GaGeO3 (P-31m); r2SCANh; cell volume V (Z = 2) 123.2 Å³
Rh4Mg3CaN4 (I4/mmm); r2SCAN+D3(BJ)-ATM; cell volume V (24 atoms) 313.4 Å³; volume per atom 13.06 Å³
InLaO3 (P63/mmc); DFT (LDA); cell volume V 151.0 Å³; number of atoms in the cell 10; volume per atom 15.10 Å³
Ta3Nb3AsP5 (Cm); MACE-MPA-0 (machine-learned potential); cell volume V (Z = 2) 380.0 Å³
VNbSe5 (Pmn21); DFT-r2SCAN; cell volume V 383.4 Å³; number of atoms in the cell 14; volume per atom 27.39 Å³
zircon-type VLuO4; PET-OMAD-S (machine-learned potential); cell volume V 309.1 Å³; number of atoms in the cell 24
CH7Ga3O (P-1); r2SCAN+D3(BJ); cell volume V 345.6 Å³; number of formula units Z 2; volume per atom 14.40 Å³
1T-VTe2; DFT-PBEsol; cell volume V 70.95 Å³; number of formula units Z 1; volume per atom 23.65 Å³